{"compound": "ZrSiS (001) [P4/nmm] on a BN (0001) [P63/mmc] substrate", "method": "r2SCAN+rVV10 with HSE06 band edges", "remark": "this method failed a lab check: a barrier's change between two metals on one substrate", "electron barrier [eV]": 3.55, "hole barrier [eV]": 1.97}